With r²SCAN+U, we obtain for FeFrO8S2 (P-3, No. 147) a Curie Weiss temperature of -27 K.

With r²SCAN+U, we obtain for CoCs2F6K (Immm, No. 71) a Curie Weiss temperature of -1.3 K.

Calculations on HfO6Sc2V (R3, No. 146) with r²SCAN+U yield a Curie Weiss temperature of -28 K.

With DFT-r2SCAN, we obtain for Cu4PtO5 (P2/m) a Curie Weiss temperature of -143 K.